Calculated properties

| crystal | symmetry | case | theory | remark | result |
|---|---|---|---|---|---|
| SiCN glass (atomic ratio Si:C:N = 64:10:26, ρ = 2.445 g/cm³) | - | - | r²SCAN+rVV10 | a learned potential made the glass; this method failed its lab check; its conductivities tend to be low | Allen-Feldman thermal conductivity (100 K) 0.427 W/(m K); Allen-Feldman thermal conductivity (150 K) 0.619 W/(m K); Allen-Feldman thermal conductivity (200 K) 0.744 W/(m K); Allen-Feldman thermal conductivity (250 K) 0.825 W/(m K); Allen-Feldman thermal conductivity (400 K) 0.945 W/(m K); Allen-Feldman thermal conductivity (500 K) 0.980 W/(m K) |
| Pt₅Pd₂Zn | I4/mmm, No. 139 | -2.4% biaxial strain in the (100) plane | DFT (r2SCAN) | - | lattice constant c 15.35 Å; density 17.69 g/cm³; mean distance to the nearest neighbour 2.678 Å; shortest distance from Pt to its first shell of neighbours 2.663 Å; longest distance from Pt to its first shell of neighbours 2.831 Å; strain normal to the (100) plane 3.221 % |
| CsSmS₂ | R3̄m, No. 166 | at 300 K | r²SCAN+rVV10 | - | lattice thermal conductivity within one 100 nm grain (a) 3.0 W/(m K); lattice thermal conductivity within one 100 nm grain (b) 3.0 W/(m K); lattice thermal conductivity within one 100 nm grain (c) 1.7 W/(m K) |
| Na₆WP₄ | P6₃mc, No. 186 | - | DFT (r2SCAN) | - | mean on site force constant (Na) 35 N/m; mean on site force constant (W) 399 N/m; mean on site force constant (P) 131 N/m |
| Ti₂RhAl₈ | P4/mmm, No. 123 | - | SevenNet-0 (machine-learned potential) | - | elastic constant C44 23.42 GPa; Poisson's ratio (Hill average) 0.406; longitudinal speed of sound in a polycrystal 5.869 km/s; transverse speed of sound in a polycrystal 2.332 km/s; elastic Debye temperature 311.8 K |
| 3C-SiC | - | +3% biaxial strain in the (111) plane | DFT (r2SCAN) | - | lowest optical phonon at the zone centre (negative if imaginary) 733.8 cm⁻¹ |
| Ba₂Sr₂BiSbO | I4mm, No. 107 | - | r²SCAN+rVV10 | - | electron density of states mass 0.27 m_e; effective density of conduction states at 300 K 3.6e+18 per cm³; distance to the next conduction band 0.99 eV; hole mass 0.30 m_e; hole density of states mass 0.86 m_e; effective density of valence states at 300 K 2e+19 per cm³ |
| Li₂MgH₄ | I4/mmm, No. 139 | - | DFT (PBEsol) | - | lowest optical phonon at the zone centre (negative if imaginary) -320.0 cm⁻¹ |